First-principles data

r²SCAN gives Na6Cu3ZrTi2O12 (C2/m, monoclinic) a mass per unit volume of 4.47 g/cm3, an E_compound − E_competing phases of 55 meV/atom and an atomization energy per atom of 4.98 eV per atom.

r²SCAN gives Cu16MnFe8Si7Se32 (C2) a mass per unit volume of 5.21 g/cm3, an E_compound − E_competing phases of 31 meV/atom, an atomization energy per atom of 3.76 eV per atom and a D(EF) of 0.22 per eV per atom.

r2SCAN+rVV10 predicts that non-crystalline Ge14Sb18Te51Se17 (at.%) (remark: a learned potential made the glass) has a mass density ρm of 5.426 g/cm3, a modulus of elasticity of 19.868 GPa, a mean coordination of 2.570, an average nearest-neighbor bond length of 2.708 Å and a ΔE_form of -0.024 eV per atom.

r2SCAN+rVV10 predicts that non-crystalline Si8Sb59Te28Se5 (at.%) (remark: a learned potential made the glass) has a dens. of 5.68 g/cm3.

r2SCAN+U gives Co2VF6 (P42/mnm, tetragonal) a mass per unit volume of 4.37 g/cm3 and an E_compound − E_competing phases of 24 meV/atom.

r²SCAN predicts that PbAl2SnO6 (P4/mmm) has a mass per unit volume of 7.631 g/cm3, a mean distance to the closest neighbouring atom of 1.994 Å, a unit-cell edge length a of 3.747 Å, a cell length c of 7.374 Å and a ⟨d⟩ from the Pb site to its 12 NNs of 2.739 Å.

r²SCAN predicts that YFe2Co2B (Cmm2) has a mass per unit volume of 7.10 g/cm3.

r²SCAN predicts that ScTiPd2 (Fm-3m, cubic) has a mass per unit volume of 7.56 g/cm3, an E_compound − E_competing phases of 92 meV/atom, an atomization energy per atom of 4.88 eV per atom and a D(EF) of 0.95 per eV per atom.

r²SCAN gives Mg2O (P4/nmm, tetragonal) a mass per unit volume of 2.66 g/cm3, an atomization energy per atom of 3.94 eV per atom and a D(EF) of 0.147 per eV per atom.

r²SCAN predicts that pyrite-type ZnS2 has a mass per unit volume of 4.09 g/cm3, an E_compound − E_competing phases of 145 meV/atom and an atomization energy per atom of 2.97 eV per atom.

r2SCAN+rVV10 predicts that non-crystalline TiO2–Nb2O5–SiO2 (73.6 mol% TiO2, 9.9 mol% Nb2O5, 16.5 mol% SiO2) (remark: a learned potential made the glass) has a mass density ρm of 3.751 g/cm3, a modulus of elasticity of 96.9 GPa, a cation coordination number (mean) of 5.26, an average nearest-neighbor bond length of 1.891 Å and a ΔE_form of -3.14 eV per atom.

r²SCAN gives CaPb6Sn2 (Immm, orthorhombic) a mass per unit volume of 9.31 g/cm3, an E_compound − E_competing phases of 112 meV/atom, an atomization energy per atom of 2.91 eV per atom and a D(EF) of 0.51 per eV per atom.

r²SCAN predicts that LuIrO4 (Cmmm, orthorhombic) (no spin) has a mass per unit volume of 9.69 g/cm3, an atomization energy per atom of 5.83 eV per atom and a D(EF) of 0.577 per eV per atom.

r2SCAN+rVV10 gives non-crystalline Al2O3–Ta2O5–La2O3 (59 mol% Al2O3, 34 mol% Ta2O5, 7 mol% La2O3) (remark: a learned potential made the glass) a mass density ρm of 5.426 g/cm3, a modulus of elasticity of 111 GPa, a cation coordination number (mean) of 5.14, an average nearest-neighbor bond length of 1.937 Å and a ΔE_form of -3.18 eV per atom.

r²SCAN predicts that γ-Ti3O5 has a mass per unit volume of 4.35 g/cm3, an E_compound − E_competing phases of 7 meV/atom and a D(EF) of 0.47 per eV per atom. In the lab, it shows a density of 4.35 g/cm³ (γ, monoclinic, X-ray density).

r2SCAN+U gives SrY2NiO5 (Pnma, orthorhombic) a mass per unit volume of 5.52 g/cm3 and an E_compound − E_competing phases of 41 meV/atom.

a learned potential gives non-crystalline Si0.56La0.27Al0.17O1.08N0.46 a ρ_mass of 3.935 g/cm3, an atomic number density ρ0 of 73.941 atoms/nm³ and a mean coordination number (CN) of cations of 4.875.

r2SCAN+rVV10 gives non-crystalline Ge26Te34Se40 (at.%) (remark: a learned potential made the glass) a mass density ρm of 4.774 g/cm3, a modulus of elasticity of 17.504 GPa, a mean coordination of 2.540, an average nearest-neighbor bond length of 2.508 Å and a ΔE_form of -0.080 eV per atom.

r2SCAN+rVV10 predicts that non-crystalline Al0.56B0.44O1.29N0.14 (remark: a learned potential made the glass) has a mass density ρm of 2.623 g/cm3, a modulus of elasticity of 112.327 GPa, a cation coordination number (mean) of 3.921, an average nearest-neighbor bond length of 1.677 Å and a ΔE_form of -2.704 eV per atom.

r²SCAN gives ZrRe4B5 (Cmcm, orthorhombic) a mass per unit volume of 14.03 g/cm3, an atomization energy per atom of 6.88 eV per atom and a D(EF) of 0.401 per eV per atom.

r²SCAN gives Sc2PdB3C3Bi (P3) a mass per unit volume of 5.72 g/cm3, an E_compound − E_competing phases of 123 meV/atom and an atomization energy per atom of 6.04 eV per atom.

r2SCAN+rVV10 predicts that Sm2MgSe4 (Fd-3m, cubic) has a mass per unit volume of 5.24 g/cm3 and an E_compound − E_competing phases of 64 meV/atom.

r2SCAN+D3(BJ) gives ordered Hf0.5Zr0.5S2 (P-3m1, trigonal) a mass per unit volume of 4.885 g/cm3, a mean distance to the closest neighbouring atom of 2.552 Å, a unit-cell edge length a of 3.651 Å, a cell length c of 46.88 Å and a ⟨d⟩ from the Zr site to its 6 NNs of 2.558 Å.

r²SCAN predicts that HoFe2SiC (Cmcm, orthorhombic) has a mass per unit volume of 7.86 g/cm3, an E_compound − E_competing phases of -18 meV/atom and a D(EF) of 0.32 per eV per atom.

r²SCAN predicts that ZrRuIrSi2 (I-4m2, tetragonal) has a mass per unit volume of 9.447 g/cm3, a mean distance to the closest neighbouring atom of 2.492 Å, a unit-cell edge length a of 4.020 Å, a cell length c of 9.584 Å and a ⟨d⟩ from the Ir site to its 4 NNs of 2.355 Å.

r²SCAN gives Li2Ba3Fe4As6 (C2/m) a mass per unit volume of 5.12 g/cm3, an E_compound − E_competing phases of 116 meV/atom and an atomization energy per atom of 3.73 eV per atom.

r²SCAN gives GdIn12Al3F24 (Fmmm, orthorhombic) a mass per unit volume of 4.48 g/cm3 and an atomization energy per atom of 4.21 eV per atom.

r²SCAN predicts that a-Co45Fe20B35 (at.%) (remark: a learned potential made the glass) has a dens. of 7.60 g/cm3.

r²SCAN gives GaAlSeS2 (Cc, monoclinic) a mass per unit volume of 3.46 g/cm3 and an atomization energy per atom of 3.91 eV per atom.

r²SCAN gives Ni2P (Fm-3m, cubic) a mass per unit volume of 6.997 g/cm3, a mean distance to the closest neighbouring atom of 2.253 Å, a unit-cell edge length a of 5.203 Å and a ⟨d⟩ from the Ni site to its 4 NNs of 2.253 Å. Experimentally, Ni2P (P-62m) has a density of 7.2 g/cm³ (pycnometry).

r2SCAN+U gives Ca3TiO4 (P-1, triclinic) a mass per unit volume of 3.74 g/cm3 and an E_compound − E_competing phases of 74 meV/atom.

PBEsol predicts that Cs2NaLaBr2Cl4 (P4/mmm, tetragonal) (P4/mmm order with 33% unlike pairs) has a mass per unit volume of 3.370 g/cm3 and a mean distance to the closest neighbouring atom of 2.916 Å.